Calculated properties

V2Pd4Pt3 (space group C2/m) by r²SCAN -> field gradient Vzz (V) 0.75 ×10²¹ V/m², field gradient's asymmetry (V) 0.82, quadrupole coupling size (V) 0.948 MHz, highest NQR line (V) 0.188 MHz
Y3RuIr2In2Sn (space group Amm2) by r²SCAN -> field gradient Vzz (Ru) 9.07 ×10²¹ V/m², quadrupole coupling size (Ru) 101 MHz, highest NQR line (Ru) 30.0 MHz, field gradient Vzz (In) -3.45 ×10²¹ V/m², field gradient's asymmetry (In) 0.19
C15H8ClN2O3Re (space group C2/m) by r2SCAN+rVV10 -> field gradient Vzz (N) -5.23 ×10²¹ V/m², field gradient's asymmetry (N) 0.03, quadrupole coupling size (N) 2.59 MHz, highest NQR line (N) 1.96 MHz, field gradient Vzz (Re) 11.0 ×10²¹ V/m², field gradient's asymmetry (Re) 0.18
Rb3TlO3 (space group C2/m) by r²SCAN -> field gradient Vzz (Tl) 32.4 ×10²¹ V/m², field gradient's asymmetry (Tl) 0.28
Fr3PtO4 (space group I4/mmm) by r²SCAN -> field gradient Vzz (O) -8.78 ×10²¹ V/m², field gradient's asymmetry (O) 0.05, quadrupole coupling size (O) 5.43 MHz, highest NQR line (O) 1.63 MHz
Ba5Sr2In5 (space group R-3m) by r²SCAN -> field gradient Vzz (Sr) -1.55 ×10²¹ V/m², field gradient's asymmetry (Sr) 0.00, quadrupole coupling size (Sr) 11.4 MHz, highest NQR line (Sr) 1.91 MHz
K2Cu2HgCl6 (space group C2/m) by r2SCAN+rVV10 -> field gradient Vzz (K) -0.75 ×10²¹ V/m², field gradient's asymmetry (K) 0.40, quadrupole coupling size (K) 1.10 MHz, highest NQR line (K) 0.564 MHz, field gradient Vzz (Cu) 11.0 ×10²¹ V/m², field gradient's asymmetry (Cu) 0.06
YZrRuIr (space group P4mm) by r²SCAN -> field gradient Vzz (Y) -1.05 ×10²¹ V/m², field gradient's asymmetry (Y) 0.00, field gradient Vzz (Zr) 1.87 ×10²¹ V/m², field gradient's asymmetry (Zr) 0.00, quadrupole coupling size (Zr) 7.94 MHz, highest NQR line (Zr) 2.38 MHz
CaBrCl (space group P3m1) by r2SCAN+rVV10 -> field gradient Vzz (Ca) 1.12 ×10²¹ V/m², field gradient's asymmetry (Ca) 0.00, quadrupole coupling size (Ca) 1.11 MHz, highest NQR line (Ca) 0.238 MHz, field gradient Vzz (Br) -1.02 ×10²¹ V/m², field gradient's asymmetry (Br) 0.00
YAg2ScO4 (space group P-3m1) by r²SCAN -> field gradient Vzz (Ag) -20.0 ×10²¹ V/m², field gradient's asymmetry (Ag) 0.00, field gradient Vzz (Y) 7.41 ×10²¹ V/m², field gradient's asymmetry (Y) 0.00, field gradient Vzz (Sc) 5.19 ×10²¹ V/m², field gradient's asymmetry (Sc) 0.00
La6Al2CO (space group Fm-3m) by r²SCAN -> field gradient Vzz (O) 0.00 ×10²¹ V/m²
ScMgHf2N (space group P4/mmm) by r²SCAN -> field gradient Vzz (Sc) -5.10 ×10²¹ V/m², field gradient's asymmetry (Sc) 0.00, quadrupole coupling size (Sc) 27.1 MHz, highest NQR line (Sc) 5.81 MHz, field gradient Vzz (Mg) -0.09 ×10²¹ V/m², field gradient's asymmetry (Mg) 0.00
Ta2Nb5Co6 (space group R-3m) by r²SCAN -> field gradient Vzz (Ta) 23.7 ×10²¹ V/m², field gradient's asymmetry (Ta) 0.06, quadrupole coupling size (Ta) 1814 MHz, highest NQR line (Ta) 389 MHz, field gradient Vzz (Co) 1.63 ×10²¹ V/m², field gradient's asymmetry (Co) 0.72
Ag2Zn2Ga3 (space group C2/m) by r²SCAN -> field gradient Vzz (Ag) -5.60 ×10²¹ V/m², field gradient's asymmetry (Ag) 0.16, field gradient Vzz (Zn) -4.12 ×10²¹ V/m², field gradient's asymmetry (Zn) 0.84, quadrupole coupling size (Zn) 12.2 MHz, highest NQR line (Zn) 3.30 MHz
K4La3US8 (space group R-3m) by r2SCAN+rVV10 -> field gradient Vzz (La) 5.92 ×10²¹ V/m², field gradient's asymmetry (La) 0.13, quadrupole coupling size (La) 29.5 MHz, highest NQR line (La) 6.31 MHz
Hg4AsI5 (space group Cmce) by r2SCAN+rVV10 -> field gradient Vzz (As) -0.43 ×10²¹ V/m², field gradient's asymmetry (As) 0.12, quadrupole coupling size (As) 3.20 MHz, highest NQR line (As) 1.60 MHz